First-principles data

Ta2W3Al6 (Amm2) by DFT-PBEsol => volume of the unit cell 340.7 Å³, number of formula units Z 2
B2 rhodium aluminide (Pm-3m, no. 221) by DFT-PBEsol => volume of the unit cell 26.26 Å³, number of formula units Z 1
BaTa2S6 (P-31m, no. 162) by TPSS => volume of the unit cell (9 atoms) 244.8 Å³
YRh3 (P6_3/mmc, no. 194) by DFT-r2SCAN => volume of the unit cell 410.4 Å³, number of formula units Z 6
B2AlN3 (I-4m2) by DFT-PBE => volume of the unit cell (12 atoms) 88.69 Å³
Na3BSe2S (Cc) by DFT-PBEsol => volume of the unit cell 626.8 Å³, number of formula units Z 4
LiZn5Ti12O30 (Cm, no. 8) by DFT-r2SCAN => volume of the unit cell 1097 Å³, number of formula units Z 2, volume per atom 11.43 Å³
RbSc(SeO3)2 (P6_3mc, no. 186) by MS2 => volume of the unit cell (Z = 2) 338.8 Å³
SrZnO2 (Pnma) by rigid-ion Morse (force field) => volume of the unit cell (16 atoms) 222.9 Å³, volume per atom 13.93 Å³
IrSi (P213) by DFT (LDA) => volume of the unit cell (8 atoms) 104.4 Å³
ZnCu2Al2Se6 (P1, no. 1) by DFT-r2SCAN => volume of the unit cell (Z = 1) 251.6 Å³, volume per atom 22.87 Å³
TiVO4 (P-42_1m, no. 113) by PET-OMat-S (machine-learned potential) => volume of the unit cell 125.9 Å³, number of atoms in the cell 12